Calculated properties

Crystal  Space group  Method  Result
La2In3Ge  Pmm2  r2SCAN  conventional cell volume 167.6 Å³; number of formula units Z 1
TiTa6Nb2  P-3m1  r2SCAN  conventional cell volume 161.2 Å³; number of atoms in the cell 9
Cs3KBr4  Pm-3m  PET-OMAD-S (machine-learned potential)  conventional cell volume 353.9 Å³; number of formula units Z 1; volume per atom 44.24 Å³
kutnohorite CaMnC2O6  -  PBEsol  conventional cell volume (hexagonal axes, 30 atoms) 332.0 Å³; volume per atom 11.07 Å³
Sr2SnPbO6  P4/mmm  r2SCAN  conventional cell volume 142.5 Å³; number of formula units Z 1
pentafluorophenylsilver  Cmcm  HSE06+D3  conventional cell volume (Z = 4) 645.2 Å³
Fe5CoZn2  Pbam  r2SCAN  conventional cell volume 191.3 Å³; number of formula units Z 2
KNa4Cl5  I4/mmm  r2SCAN+rVV10  conventional cell volume 473.4 Å³; number of formula units Z 2
LuGaSe2  R-3m  r2SCAN  conventional cell volume (hexagonal axes, Z = 3) 306.8 Å³; volume per atom 25.56 Å³
ordered Sr0.5Ca0.5H2  P2_1/m  r2SCAN  conventional cell volume 159.8 Å³; number of atoms in the cell 12
zincblende SiGe  -  PET-OMat-S (machine-learned potential)  conventional cell volume 175.6 Å³; number of formula units Z 4
InGa3P3As  Amm2  GFN1-xTB (tight binding)  conventional cell volume 374.3 Å³; number of formula units Z 2; volume per atom 23.39 Å³